1. Fr2MgF4 (I4/mmm): r2SCAN meta-GGA E_hull 4 meV atom⁻¹, theoretical density 6.63 g/cm3, formation energy per atom including spin-orbit coupling -3.274 eV per atom